First-principles data

At the r²SCAN level, the (11-23) rhombohedral Mo<sub>3</sub>Te<sub>4</sub> surface (space group No. 148) shows a surface energy per unit area of 0.36 J/m2.
At the r²SCAN level, the (100) surface of CaLa3Te4 (space group Pm-3m) shows a surface energy per unit area of 0.45 J/m2.
At the r²SCAN level, the (331) cubic In<sub>2</sub>Pd surface (space group No. 225) shows a surface energy per unit area of 0.91 J/m2.
According to r2SCAN+rVV10, the (10-10) hexagonal AuBaP surface (space group No. 194) (top layer a half layer of Ba, then AuP) has a surface energy per unit area of 1.04 J/m2.
According to GGA-PBEsol, the (010) surface of TiRu3P2 (space group Pmc21) (6.8 Å film) has a surface energy per unit area of 2.53 J/m2.
At the r²SCAN level, the (111) surface of KBaGdWO6 (space group F-43m) (remark: may be polar) shows a surface energy per unit area of 1.38 J/m2.
At the r²SCAN level, the (20-21) surface of Ti2WCo9 (space group P-3m1) shows a surface energy per unit area of 2.48 J/m2.
At the r²SCAN level, the (110) surface of Sr2TiGeO6 (space group P4/mmm) shows a surface energy per unit area of 1.32 J/m2.
At the r²SCAN level, the (10-1) surface of alpha-Bi2O3 (space group P21/c) shows a surface energy per unit area of 0.40 J/m2.
At the r²SCAN level, the (10-13) trigonal AlCoFe<sub>4</sub> surface (space group No. 156) shows a surface energy per unit area of 2.56 J/m2.
According to HSEsol, the (001) orthorhombic RhSb surface (space group No. 62) (6.3 Å slab) (remark: doubtful: it includes the strain energy of another functional's geometry) has a surface energy per unit area of 1.19 J/m2.
At the r²SCAN level, the (111) surface of Pd4AuB (space group C2/m) shows a surface energy per unit area of 1.53 J/m2.
At the GGA-PBEsol level, the (001) orthorhombic GaTeY<sub>2</sub> surface (space group No. 63) (8.2 Å slab) shows a surface energy per unit area of 1.14 J/m2.
According to r2SCAN+rVV10, the (100) surface of Cd2TeSe (space group P-4m2) has a surface energy per unit area of 0.41 J/m2.
At the EAM (force field) level, the (010) surface of Ta2WMo2 (space group Fmm2) (9.1 Å film) shows a surface energy per unit area of 2.21 J/m2.
According to r2SCAN+D4, the (001) surface of TaS2Cl2 (space group C2/m) has a surface energy per unit area of 0.10 J/m2.
At the r²SCAN level, the (221) orthorhombic AlLa<sub>3</sub>Po<sub>6</sub> surface (space group No. 36) shows a surface energy per unit area of 0.35 J/m2.
According to r2SCAN+U, the (010) monoclinic Fe<sub>5</sub>K<sub>17</sub>O<sub>16</sub> surface (space group No. 8) (top layer K, then K and O) has a surface energy per unit area of 0.40 J/m2.
At the r2SCAN+rVV10 level, the (210) pyrite-type MnTe<sub>2</sub> surface (space group No. 205) (top layer a half layer of Mn, then Te) shows a surface energy per unit area of 0.56 J/m2.
According to r2SCAN+rVV10, the (110) tetragonal Br<sub>4</sub>KTl surface (space group No. 88) has a surface energy per unit area of 0.21 J/m2.
At the r²SCAN level, the (110) surface of Au (space group Fm-3m) shows a surface energy per unit area of 1.00 J/m2. Experimentally, Au (Fm-3m) has a mean surface energy of 1.41 J/m² (at melting point, in vacuum, zero creep).
According to r²SCAN, the (100) cubic AuInZr surface (space group No. 216) has a surface energy per unit area of 1.74 J/m2.
At the r²SCAN level, the (110) surface of Th3Si2 (space group P4/mbm) (ending in half a plane of Th over Th) shows a surface energy per unit area of 1.54 J/m2.
At the r²SCAN level, the (100) surface of MgIn2I4 (space group P42/mbc) shows a surface energy per unit area of 0.05 J/m2.
According to r²SCAN, the (0001) trigonal Cs<sub>2</sub>F<sub>6</sub>Tc surface (space group No. 164) (top layer Cs, then 3 F) has a surface energy per unit area of 0.13 J/m2.
According to r²SCAN, the (103) tetragonal Co<sub>3</sub>Fe<sub>2</sub> surface (space group No. 139) has a surface energy per unit area of 2.91 J/m2.
At the r²SCAN level, the (101) tetragonal As<sub>3</sub>V<sub>5</sub> surface (space group No. 140) (top layer V, then As) shows a surface energy per unit area of 1.05 J/m2.
At the r2SCAN+rVV10 level, the (110) surface of GdBi17Te17Se18S (space group Cm) shows a surface energy per unit area of 0.36 J/m2.
According to GGA-PBEsol, the (100) monoclinic FeGaPt<sub>3</sub> surface (space group No. 15) (4.4 Å slab) has a surface energy per unit area of 1.66 J/m2.
At the r²SCAN level, the (01-15) rhombohedral AlLaO<sub>6</sub>SnTi surface (space group No. 146) shows a surface energy per unit area of 0.90 J/m2.
At the TM level, the (010) orthorhombic AlGaInSb<sub>3</sub> surface (space group No. 38) (8.7 Å slab) (remark: doubtful: it includes the strain energy of another functional's geometry) shows a surface energy per unit area of 0.60 J/m2.
According to r²SCAN, the (11-2) monoclinic BeCd<sub>6</sub>Cr<sub>16</sub>NiS<sub>32</sub> surface (space group No. 8) (remark: may be polar) has a surface energy per unit area of 0.96 J/m2.